First-principles data

low kalsilite (AlKSiO4) was studied in DFT-PBE, where its conventional cell volume (14 atoms) equals 209.6 Å³.
Mg8Hg4TeS7Se4 (P3m1) was studied in MACE-MPA-0 (machine-learned potential), where its volume of the unit cell (24 atoms) equals 638.9 Å³ and its volume per atom equals 26.62 Å³.
Within DFT (r2SCAN), Ir2Ni5W2 (P-1) is found to have a volume of the conventional unit cell (Z = 1) of 112.8 Å³ and a volume per atom of 12.53 Å³.
BiPd (Pm-3m) was studied in DFT (r2SCAN), where its unit cell volume (Z = 1) equals 42.46 Å³.
Within DFT (r2SCAN), Hf4Lu2O11 (C2/m) is found to have a cell volume V of 805.8 Å³ and a number of atoms in the cell of 68.
Within DFT-PBEsol, ZnAg2GeSe4 (Pmn2_1) is found to have a unit cell volume (Z = 2) of 387.2 Å³.
Within DFT (r2SCAN), Nb (Fm-3m) is found to have a volume of the conventional unit cell of 74.74 Å³ and a number of atoms in the cell of 4.
WTi2O6 (P-31m) was studied in r²SCAN+U, where its unit cell volume (Z = 1) equals 96.12 Å³ and its volume per atom equals 10.68 Å³.
AlCdCuTe3 (Cm) was studied in DFT (r2SCAN), where its unit-cell volume (12 atoms) equals 357.7 Å³ and its volume per atom equals 29.81 Å³.
Within PBE+D3(BJ), platinum diantimonide (P-3m1) is found to have a volume of the unit cell (3 atoms) of 69.25 Å³.
Sn2Au3Co3 (Amm2) was studied in MACE-MPA-0 (machine-learned potential), where its cell volume V (16 atoms) equals 274.5 Å³.
Within DFT-PBEsol, Sc2CO (P-6m2) is found to have a conventional cell volume of 54.75 Å³ and a number of atoms in the cell of 4.